We ran vdW-DF-cx on La2Ag3AuSi4 [C222] (at 4.5 GPa) and found that its near-Fermi-level density of states (DOS, window half-width ≈ 0.2 eV) is 0.247 states/eV per atom.
We ran HSEsol+SOC on CeNi [R-3m] and found that its near-Fermi-level density of states (DOS, window half-width ≈ 0.2 eV) is 0.846 states/eV per atom, its average band velocity magnitude at E_F is 4.749 10⁵ m/s and its relative energy vs. the Cmcm polymorph is 442.7 meV per atom.